| Formula | Space group | Method | Remark | min(E_non-FM) − EFM [meV per magnetic atom] |
|---|---|---|---|---|
| Ni3Cr4NbO12 | No. 1 | r2SCAN+U | the magnetic order is undecided | -36 |